Computed values

According to r2SCAN, YAu4Ga2Al (R-3m) has an electronic density of states at the Fermi level N(EF) of 0.33 per eV per atom.
According to r²SCAN+rVV10, Ag (111) (Fm-3m)/BeS (110) (F-43m) (remark: this method failed a lab check: work of separation) has an ideal work of separation of 0.502 J/m^2.
At the HSE06 level, BaPbHgO2Br2 (Cm) shows a computed minimum direct band gap of 3.883 eV.
According to r²SCAN+rVV10, C18H18ClNOS (P-1) has a distance to the convex hull of 209 meV per atom, a cohesive energy of the solid of 4.89 eV atom⁻¹ and a calculated density of 1.42 g/cc.
At the r²SCAN+U level, Sr2FeF7 (P2_1/c) shows a distance to the convex hull of 10 meV per atom and a calculated density of 4.56 g/cc.
According to r²SCAN+rVV10, Sr5Si2As6 (Pbam) has an electronic density of states at the Fermi level N(EF) of 0.018 per eV per atom.
At the PBEsol level, CaCuAl4Ge2 (R-3m) shows a V/N of 19.0 A^3/atom.
At the r2SCAN level, Mg2AuGa8 (P4/mmm) shows a G of 6.2 GPa, a Young's modulus (Y) of 18.1 GPa, a Poisson ratio of 0.45, a calculated density of 6.66 g/cc, an incompressibility K of 62.5 GPa and a universal elastic anisotropy (AU) of 6.7.
At the HSE06 level, Sc2CrHfS6 (R3) shows a computed VBM–CBM gap of 1.52 eV.
According to r2SCAN, ThTcAl (Pnma) has a DOS at EF with SOC of 0.44 per eV per atom.
According to HSE06, SrWO4 (Cmc21) has a computed VBM–CBM gap of 3.75 eV.
At the r²SCAN+rVV10 level, RuBi4I2 (I4/m) (remark: without LO-TO splitting) shows a maximum zone-center phonon frequency (no LO-TO splitting) of 274 cm-1.
At the r²SCAN with HSE06 band edges level, Se on P's site in BaP10 (Cmc21) (site 4a at 0 0.19 0.58, in the growth that favours it most) shows a ΔHf (EF = E_VBM + Eg/2) of 0.83 eV.
According to r2SCAN, Pd2In2O7 (Fd-3m) has an electric field gradient (EFG) Vzz at indium nuclei of -9.26 ×10²¹ V/m², a η of the EFG at In of 0.00, an absolute value of the nuclear quadrupole coupling constant of indium of 173 MHz and a highest NQR transition frequency for In of 28.8 MHz.
At the r2SCAN level, Sc2OsSn (P4/mmm) shows a calculated density of 8.32 g/cc, a cohesive energy of the solid of 5.44 eV atom⁻¹ and a density of states at the Fermi energy of 0.24 per eV per atom.
According to r²SCAN and r²SCAN+rVV10, NbS2F2 (P-1) has a max. polar LO freq. of 594 cm-1.
At the r²SCAN with HSE06 band edges level, the Dy_Li defect in K2LiAlH6 (R-3m) (in equilibrium with the phases into which the crystal would decompose) shows a formation energy (charge +2, Fermi level at VBM) of -0.97 eV, a formation energy (charge +1, Fermi level at VBM) of 1.18 eV, a formation energy (charge 0, Fermi level at VBM) of 4.11 eV, a formation energy (charge -1, Fermi level at VBM) of 8.17 eV and a formation energy (charge -2, Fermi level at VBM) of 12.40 eV.
According to SOGGA, CoNiCu2 (P-6m2) has a V/N of 10.8 A^3/atom.
According to r2SCAN, rock-salt ScBi (Fm-3m) has a ρ(300 K) of 20.0 μΩ-cm.
At the r²SCAN+rVV10 level, Mo2N3 (P-3m1) shows a V/N of 9.6 A^3/atom.
At the r2SCAN level, Sr2Pt4Zn3Si (P-4m2) shows a C11 of 140 GPa, a C12 of 69.6 GPa, a C13 of 99.9 GPa, a C33 of 145 GPa, a C44 of 35.3 GPa and a C66 of 15.9 GPa.
According to r2SCAN, Ca4Pt2AgAu (R-3m) has a spectral reflectance R(λ) at 450 nm of 49 %, a spectral reflectance R(λ) at 550 nm of 59 %, a spectral reflectance R(λ) at 633 nm of 60 % and a spectral reflectance R(λ) at 650 nm of 60 %.
At the r²SCAN+rVV10 level, a-Si–Ca–B–O–N (24.7 at.% Si, 10.9 at.% Ca, 6.3 at.% B, 35.5 at.% O and 22.7 at.% N) (remark: a learned potential made the glass) shows a P-wave velocity VP of 6.85 km s⁻¹ and a transverse sound velocity of 3.81 km s⁻¹.
According to r²SCAN with HSE06 band edges, the Sn_Sb defect in half-Heusler YPdSb (in the growth that favours it most) (remark: Its formation energy is below zero at every Fermi level, so either the crystal takes up this defect in bulk, or a competing phase that would limit it isn't listed) has a ΔHf (EF = E_VBM + Eg/2) of -0.31 eV.
According to r2SCAN, La2Pd4AgAl3 (P-4m2) has a per-atom electron population of the occupied Ag(4d) states of 9.8, a centroid of the occupied Ag 4d PDOS (EF = 0) of -5.04 eV, a per-atom electron population of the occupied Al(3p) states of 2.1 and a centroid of the occupied Al 3p PDOS (EF = 0) of -2.64 eV.
According to r²SCAN+rVV10, the (010) surface plane of Tl5SrTiNbSe8 (P2_12_12) has a surface energy σ of 0.32 J/m^2.
At the r2SCAN level, Na4MgH6 (Cc) shows a distance to the convex hull of 65 meV per atom, a cohesive energy of the solid of 2.05 eV atom⁻¹ and a calculated density of 1.27 g/cc.
According to r2SCAN, K7Mg7H8F13 (P-4m2) has a calculated density of 2.63 g/cc, a decomposition energy ΔEd (compound minus competing phases) of 17 meV per atom and a cohesive energy of the solid of 3.71 eV atom⁻¹.
According to non-SCC DFTB+LJ (tight binding), a two-dimensional crystal of h-BN (P6_3/mmc) (5 layers) has a computed VBM–CBM gap of 3.94 eV. Measurements on BN (hexagonal, P63/mmc) find a band gap of 5.9 eV (monolayer, 298 K, approximate value).
At the r²SCAN+U level, TaVO4 (P2_1/c) shows a V-projected spin moment magnitude from a calculation with spin-orbit coupling of 1.56 Bohr magnetons.
At the r2SCAN level, Nb5MoSb2 (P-4m2) shows an electric field gradient (EFG) Vzz at molybdenum nuclei of 0.92 ×10²¹ V/m², a η of the EFG at Mo of 0.00, an absolute value of the nuclear quadrupole coupling constant of molybdenum of 0.488 MHz, a highest NQR transition frequency for Mo of 0.146 MHz, an electric field gradient (EFG) Vzz at antimony nuclei of 2.42 ×10²¹ V/m² and a η of the EFG at Sb of 0.58.
According to HSE06, Mo5Ge3 (P6_3/mcm) has a net magnetization of 0.36 μ_B/atom.